DFT results

## C8H16N2O8S2 (P-1, no. 2), -0.5% uniaxial deformation along [001]
HSE06+BSE results
ground-state direct-exciton binding energy: 2.915 eV

## CdHg3ZnSe5 (Imm2, no. 44)
SOGGA11 results
atomic volume: 30.7 A^3/atom

## YSnF7 (100) (P21, no. 4), top layer F, then F and F, from the bulk band edges
HSE06 results
E_vac − E_VBM: 11.98 eV

## P42/mnm GeO2(110) on Ibam SiSe2(010)
r²SCAN+rVV10 results
ideal work of separation: 0.308 J/m2
minimum atom–atom distance between film and substrate: 3.23 Å
interface dipole potential: 0.264 eV

## Ni5GaSb (P4/mmm, no. 123)
HSE06 results
calculated band gap: 0.00 eV

## Ga2TeSH2 (P1)
HSE06+D3(BJ) results
remark: doubtful: the cell and its end members may not have kept one structure
mixing enthalpy with respect to P1 GaSH and P1 GaTeH: 19.47 meV per atom

## La3Mg2Sn4 (C2/m, no. 12)
r2SCAN results
stiffness coefficient c44: 30.7 GPa
stiffness coefficient c55: 24.0 GPa
stiffness coefficient c66: 50.5 GPa
stiffness coefficient c15: 3.2 GPa
stiffness coefficient c25: 2.9 GPa
stiffness coefficient c35: -7.4 GPa

## Gd3InN (Pm-3m, no. 221)
r2SCAN results
5d-projected electron count per Gd site in the occupied bands: 1.9
Gd 5d-band center vs. E_F (occupied states): -2.24 eV
4f-projected electron count per Gd site in the occupied bands: 7.0
Gd 4f-band center vs. E_F (occupied states): -5.56 eV
5s-projected electron count per In site in the occupied bands: 1.1
In 5s-band center vs. E_F (occupied states): -5.75 eV

## LiPuO2(AsO4) (P-1, no. 2)
r2SCAN results
stiffness coefficient c11: 72.1 GPa
stiffness coefficient c12: 34.0 GPa
stiffness coefficient c13: 50.8 GPa
stiffness coefficient c22: 67.4 GPa
stiffness coefficient c23: 51.1 GPa
stiffness coefficient c33: 113 GPa

## Hf3Rh4Ge2Si2 (Immm, no. 71)
r2SCAN results
5d-projected electron count per Hf site in the occupied bands: 3.0
Hf 5d-band center vs. E_F (occupied states): -2.87 eV
4d-projected electron count per Rh site in the occupied bands: 8.3
Rh 4d-band center vs. E_F (occupied states): -3.23 eV
4s-projected electron count per Ge site in the occupied bands: 1.3
Ge 4s-band center vs. E_F (occupied states): -9.57 eV

## Hf3Zr3CoBi2 (P-62m, no. 189), biaxially strained by +0.5% in the (0001) plane
PBEsol+DMFT results
largest long-lived d-shell local moment in the paramagnetic state: 0.117 Bohr magnetons
largest unscreened (instantaneous) d-shell local moment: 1.446 Bohr magnetons
quasiparticle mass renormalization: 1.052

## Fm-3m LuN(100) on R-3c MgCO3(10-14)
r²SCAN+rVV10 with HSE06 band edges results
valence band step from MgCO3 to LuN: 4.71 eV
conduction band step from MgCO3 to LuN: -1.38 eV